We ran HSE06 on the (C_Si–B_Si) defect complex in beta-trisilicon tetranitride (remark: some electrons of B_Si–C_Si(-4) may be the host's own; B_Si–C_Si(-4) may not be converged) and found that its association energy for (B_Si-C_Si)′′′′ formed from B_Si′ + C_Si′′′ (> 0 is attractive) is -0.69 eV. We ran HSE06 on the (Ca_Ga–C_O) defect complex in monoclinic gallia (remark: the host may rearrange around C_O–Ca_Ga(+3); C_O–Ca_Ga(+3) may not be converged) and found that its association energy for EF at midgap (> 0 is attractive) is 1.39 eV. We ran PBE0 on P on Si's site next to Zr on Si's site in α-quartz SiO2 (P3221) and found that its association energy for (P_Si-Zr_Si)• formed from P_Si• + Zr_Si× (> 0 is attractive) is 0.41 eV. We ran r2SCAN on the (F_i–C_i) defect complex in 4H-carborundum (P63mc) (remark: the host may rearrange around C_i–F_i(+1)) and found that its association energy for (C_i-F_i)• formed from C_i•• + F_i′ (> 0 is attractive) is 2.04 eV. We ran HSE06 on the (S_P–Mg_In) defect complex in indium(III) phosphide and found that its association energy for EF at the VBM (> 0 is attractive) is 0.61 eV, its association energy for EF at midgap (> 0 is attractive) is 0.61 eV, its association energy for EF at the CBM (> 0 is attractive) is 0.61 eV and its association energy for neutral pair from neutral constituents (> 0 is attractive) is 1.96 eV. When C on O's site next to Ti on Zr's site in monoclinic ZrO2 (P21/c) is calculated with HSE06 (remark: some electrons of C_O–Ti_Zr(-3) may be the host's own), the association energy for (C_O-Ti_Zr)′′′ formed from C_O′′ + Ti_Zr′ (> 0 is attractive) is -0.51 eV. We ran HSE06 on the (V_La–Ge_La) defect complex in A-lanthanum(III) oxide (remark: the host may rearrange around Ge_La–v_La(0); Ge_La–v_La can rearrange into a lower defect; the host may rearrange around v_La(0)) and found that its association energy for neutral pair from neutral constituents (> 0 is attractive) is 3.35 eV. When the (V_Be–Li_Be) defect complex in α-beryllia is calculated with HSE06 (remark: Li_Be–v_Be can rearrange into a lower defect), the association energy for (Li_Be-V_Be)× formed from Li_Be′ + V_Be• (> 0 is attractive) is 0.76 eV, the association energy for (Li_Be-V_Be)′ formed from Li_Be′ + V_Be× (> 0 is attractive) is 0.39 eV, the association energy for (Li_Be-V_Be)′′ formed from Li_Be′ + V_Be′ (> 0 is attractive) is -0.22 eV and the association energy for (Li_Be-V_Be)′′′ formed from Li_Be′ + V_Be′′ (> 0 is attractive) is -1.18 eV.